Computed values

1. Fm-3m Cu(100)/I4_1/a CaWO4(001) interface: r²SCAN+rVV10 (remark: this method failed a lab check: work of separation) work of separation 0.721 J/m²
2. Pm-3m RuAl(110) on Fm-3m TaN(100): r²SCAN+rVV10 work of separation 3.55 J/m², shortest distance across 2.15 Å, contact potential 1.70 eV
3. C2/m CuAl(001)/R3m InSe(0001) interface: r²SCAN+rVV10 (remark: this method failed a lab check: work of separation) work of separation 0.72 J/m²
4. film of Bi(0001) on SnO2(110): r²SCAN+rVV10 (remark: this method failed a lab check: a work of adhesion's change between two substrates) work of separation 0.690 J/m², work of adhesion (at most twice the metal's surface energy) 0.622 J/m², contact angle 0 degrees
5. F-43m InSb(110)/Pnma Mg2SiO4(010) interface: r²SCAN+rVV10 work of separation 0.82 J/m², shortest distance across 2.12 Å, interface dipole 0.41 eV
6. F-43m InSb(110)/R-3m NaScO2(10-14) interface: r²SCAN+rVV10 work of separation 0.39 J/m², shortest distance across 2.21 Å, interface dipole 1.27 eV
7. Pmmn CuTe(001)/R-3m GaGeTe(0001) interface: r²SCAN+rVV10 (remark: this method failed a lab check: work of separation) work of separation 0.240 J/m²
8. Cmc2_1 Sr2Nb2O7(010)/F-43m InP(100) interface: r²SCAN+rVV10 work of separation 0.643 J/m², shortest distance across 2.24 Å, interface dipole -0.643 eV
9. P-4m2 HgCdTe2(100) [zincblende (110)]/P-4m2 CdZnTe2(100) [zincblende (110)] interface, fit 3: r²SCAN+rVV10 work of separation 0.78 J/m², shortest distance across 2.63 Å, interface dipole -0.23 eV
10. R-3m Bi2Se3(0001)/F-43m CdS(111)A interface: r²SCAN+rVV10 work of separation 0.376 J/m², shortest distance across 2.99 Å, interface dipole -0.449 eV
11. Fm-3m ThO2(111)/P6_3/m Si3N4(0001) interface: r²SCAN+rVV10 work of separation 2.77 J/m², shortest distance across 1.68 Å, interface dipole -2.05 eV
12. C2/m Ta2Te3(20-1) on Fm-3m HfO2(110): r²SCAN+rVV10 (remark: this method failed a lab check: work of separation) work of separation 0.43 J/m²